formula; symmetry; system; theory; result
CsCl-type TaMo; -; -; GGA-PBEsol; average volume per atom 16.3 Å³/atom
alpha-LiFePO4; -; element: Li; HSE06; mean voltage for removing all the Li, by HSE06 3.18 V
ZnZrN2 (zinc zirconium nitride); P3m1; -; r2SCAN+D4; ΔEf -1.04 eV/atom
Na2O; Fm-3m; -3% uniaxial strain along [001]; GGA-PBEsol; average electron effective mass 0.32 m_e
Fe7V3O16 (iron vanadium oxide); Cm; -; r2SCAN+U; "calculated density 4.76 g cm⁻³; E_hull (compound itself excluded from the hull) 68 meV per atom"
NbW2S6 (niobium tungsten sulfide); Cm; 2D sheet, 2 layers; r2SCAN+D3(BJ); cleavage energy 0.51 J m⁻²
ordered Mg0.75Zn0.25O; Pm-3m; -; GGA-PBEsol; "νH 0.228; aggregate compressional wave velocity VP 8.394 km/s; aggregate shear-wave velocity VS 4.982 km/s; Debye temperature derived from elastic moduli 776.7 K"
Cs2HfSeS2; Cmcm; -; r2SCAN+rVV10; average volume per atom 33.6 Å³/atom